## (110)-oriented monoclinic PdSeO₄ surface (space group C2/c, no. 15), a half-occupied layer of Pd termination above 2 O, from the bulk band edges
HSE results
surface ionisation energy: 7.96 eV

## YAgSe2 (space group P-421m), (001) surface, 12.8 Å film
HSE results
surface ionisation energy: 5.78 eV

## (100)-oriented monoclinic KAuCl₂ surface (space group C2/m, no. 12), 12.2-Å-thick slab
HSE results
surface ionisation energy: 7.21 eV

## (110)-oriented orthorhombic AgGaSeS surface (space group I2₁2₁2₁, no. 24), S termination above AgGa, from the bulk band edges
HSE results
surface ionisation energy: 6.35 eV